First-principles data

Formula & Space group & Method & Result \\
\hline
Ni6CuCo & P4/mmm & GGA-PBEsol & volume of the unit cell (8 atoms) 83.86 Å³ \\
Bi16Ni7TiO48 & C2/m & r2SCAN+U & volume of the unit cell 1833 Å³; number of atoms in the cell 144 \\
GeSnO3 & Pm-3m & MACE-MPA-0 (machine-learned potential) & volume of the unit cell 66.24 Å³; number of atoms in the cell 5 \\
orthorhombic MoAu & No. 67 & vdW-DF3-opt1 & volume of the unit cell (8 atoms) 131.1 Å³; volume per atom 16.38 Å³ \\
orthorhombic Rb$_4$AgBr$_3$ & No. 65 & r2SCAN+rVV10 & volume of the unit cell 660.6 Å³; number of formula units Z 2; volume per atom 41.29 Å³ \\
monoclinic Mg$_2$Rh$_4$Ga$_3$ & No. 12 & r²SCAN & volume of the unit cell 264.6 Å³; number of atoms in the cell 18; volume per atom 14.70 Å³ \\
tetragonal SeO$_2$ (selenium dioxide) & No. 92 & GGA-PBE & volume of the unit cell (Z = 4) 193.8 Å³ \\
InGaBN3 & I4mm & GGA-PBE & volume of the unit cell 125.7 Å³; number of atoms in the cell 12 \\
trigonal NbSnS$_3$Se & No. 156 & PBE+D3(BJ) & volume of the unit cell 126.5 Å³; number of formula units Z 1 \\
orthorhombic Ta$_2$VCo$_2$Si$_3$ & No. 63 & GGA-PBE & volume of the unit cell (32 atoms) 431.4 Å³; volume per atom 13.48 Å³ \\
trigonal PdHfTe$_2$ & No. 156 & r2SCAN+rVV10 & volume of the unit cell (Z = 1) 111.0 Å³; volume per atom 27.74 Å³ \\
1T-SnSSe & - & PBEsol+D3(BJ) & volume of the unit cell (3 atoms) 67.59 Å³ \\